Compound  Symmetry  Method  Result
Ca2RuH6  Fm-3m  DFT-LDA  volume of the unit cell 349.2 Å³; number of atoms in the cell 36; volume per atom 9.701 Å³
PtPd₂Li  P4/mmm, tetragonal  HSEsol  cell volume 55.27 Å³; number of formula units Z 1; volume per atom 13.82 Å³
Ac₃GeS₂  Immm, orthorhombic  r2SCAN meta-GGA  volume of the conventional unit cell 370.7 Å³; number of atoms in the cell 12
ZrCrSe₄  P2/m, monoclinic  rev-vdW-DF2  volume of the conventional unit cell (6 atoms) 133.6 Å³
Ga3N2Sb  P3m1  SevenNet-0 (machine-learned potential)  unit cell volume 101.3 Å³; number of atoms in the cell 6
Ta₃V₃C₂N  P3, trigonal  SevenNet-l3i5 (machine-learned potential)  cell volume V (Z = 1) 111.4 Å³
Li6NI3  I4/m  PBEsol+D3(BJ)  unit cell volume 389.1 Å³; number of formula units Z 2; volume per atom 19.45 Å³
Fe₃CoPt₂Ni₂  Pmmm, orthorhombic  MACE-MPA-0 (machine-learned potential)  volume of the unit cell 102.0 Å³; number of formula units Z 1
AgCd2AlSe4  I-42m  HSE06 hybrid DFT  cell volume V 430.1 Å³; number of formula units Z 2
Li₄BaP₂  R-3m, rhombohedral  r2SCAN meta-GGA  unit cell volume (hexagonal axes) 401.5 Å³; number of formula units Z 3
Ac2MnScS6  P21/c  r2SCAN meta-GGA  unit cell volume (20 atoms) 461.4 Å³; volume per atom 23.07 Å³
RbInBr3  Imm2  DFT (PBEsol)  unit cell volume (20 atoms) 806.1 Å³
In₂GeCl₂Br₂  Immm, orthorhombic  SCAN+rVV10  unit cell volume 408.8 Å³; number of atoms in the cell 14
Ag₂CdGeSe₂Te₂  Fmm2, orthorhombic  PET-MAD-S 1.6 (machine-learned potential)  volume of the conventional unit cell (Z = 4) 937.7 Å³
Sr₂CuO₄  I4/mmm, tetragonal  MACE-MPA-0 (machine-learned potential)  cell volume 190.3 Å³; number of formula units Z 2; volume per atom 13.59 Å³
IrCu₃N  Pm-3m, cubic  SevenNet-0 (machine-learned potential)  unit cell volume 59.16 Å³; number of formula units Z 1